Calculated properties

PBE predicts that Sc₂CaSrO₅ in C2/m has a conventional cell volume of 474.1 Å³, a number of atoms in the cell of 36 and a volume per atom of 13.17 Å³. r2SCAN+D3(BJ) predicts that TlCsF₂ in P4/mmm has a conventional cell volume (Z = 1) of 96.29 Å³ and a volume per atom of 24.07 Å³. MACE-MPA-0 (machine-learned potential) predicts that Heusler AlRu₂Ti in Fm3̄m has a conventional cell volume of 228.0 Å³ and a number of formula units Z of 4. r2SCAN+D3(BJ) predicts that SiS₂ in P2₁/c has a conventional cell volume (Z = 4) of 273.8 Å³. PET-OMAD-S (machine-learned potential) predicts that PbHgCu₂S₂Te₂ in Fmm2 has a conventional cell volume of 826.6 Å³ and a number of formula units Z of 4. PET-OMat-S (machine-learned potential) predicts that NiCo₃Fe₄ in Im3̄m has a conventional cell volume (Z = 2) of 183.6 Å³. r2SCAN gives K₃CO₃F in R3m a conventional cell volume (hexagonal axes, 24 atoms) of 386.2 Å³ and a volume per atom of 16.09 Å³. r2SCAN gives Al₃Ru₂ in Fmmm a conventional cell volume of 270.3 Å³, a number of formula units Z of 4 and a volume per atom of 13.51 Å³. PBEsol predicts that Mg₂NaKAs₂ in P4mm has a conventional cell volume of 148.3 Å³, a number of formula units Z of 1 and a volume per atom of 24.72 Å³. r2SCAN+rVV10 predicts that C22H32N2O5 in P1 has a conventional cell volume (61 atoms) of 521.6 Å³. r2SCAN+rVV10 predicts that rhombohedral Sb in R-3m has a conventional cell volume (hexagonal axes, 6 atoms) of 184.0 Å³. PBE predicts that Cu2O in Pn-3m has a conventional cell volume (Z = 2) of 79.43 Å³. SevenNet-l3i5 (machine-learned potential) predicts that rutile VO2 in P42/mnm (remark: doubtful: it relaxed to a cell whose proportions differ from the given one's by over 8%) has a conventional cell volume of 61.86 Å³, a number of atoms in the cell of 6 and a volume per atom of 10.31 Å³. PET-OMat-S (machine-learned potential) gives WZrN₂ in P6̄ a conventional cell volume of 143.8 Å³ and a number of formula units Z of 3. HSE12s gives Zn₃Cu₂Nb in P4/mmm a conventional cell volume (Z = 1) of 84.51 Å³. r2SCAN+U predicts that Sr2TiTaO6 in P-1 has a conventional cell volume (10 atoms) of 127.3 Å³ and a volume per atom of 12.73 Å³. SevenNet-0 (machine-learned potential) predicts that TaGaCs₄Cl₁₂ in R3̄m has a conventional cell volume (hexagonal axes, 54 atoms) of 1908 Å³. r2SCAN predicts that FeCaBaN₂ in C2/m has a conventional cell volume of 393.4 Å³, a number of formula units Z of 4 and a volume per atom of 19.67 Å³. r2SCAN predicts that α-PbAlO₄B has a conventional cell volume (Z = 4) of 324.8 Å³ and a volume per atom of 11.60 Å³. r2SCAN+SOC predicts that Y₂Sc₂GeBiTe₂ in P2/m has a conventional cell volume (8 atoms) of 218.2 Å³. r2SCAN gives GaInPd₂Ba in P4/nmm a conventional cell volume of 231.3 Å³ and a number of atoms in the cell of 10. PBEsol gives AgLa2C3O9F in P-6m2 a conventional cell volume (Z = 1) of 194.6 Å³ and a volume per atom of 12.16 Å³. r2SCAN predicts that CrBa₃O₅ in I4/mcm has a conventional cell volume (36 atoms) of 621.7 Å³. mBEEF gives Pb2SnO4 in I4/mmm a conventional cell volume (Z = 2) of 214.1 Å³ and a volume per atom of 15.30 Å³. PET-OMat-S (machine-learned potential) gives Ti2Nb3MoC4 in P3m1 a conventional cell volume of 129.9 Å³ and a number of formula units Z of 1. vdW-DF-cx predicts that SnS₂ in R3̄m has a conventional cell volume (hexagonal axes, 9 atoms) of 209.3 Å³. HSE06 gives Hg2Ga4GeSiP8 in Pm a conventional cell volume of 336.5 Å³, a number of formula units Z of 1 and a volume per atom of 21.03 Å³. r2SCAN predicts that Th2ZrH6 in P-62m has a conventional cell volume (Z = 1) of 101.0 Å³. r2SCAN+D3(BJ)-ATM gives KNbO3 in P4mm a conventional cell volume of 64.36 Å³ and a number of formula units Z of 1. WC predicts that ReBa₂H₇ in Cm has a conventional cell volume of 279.4 Å³ and a number of atoms in the cell of 20. r2SCAN+rVV10 predicts that C10H14GeN6O4 in C2/c has a conventional cell volume (Z = 4) of 1383 Å³. OFR2 predicts that LiSePS in Pm has a conventional cell volume of 75.15 Å³ and a number of atoms in the cell of 4.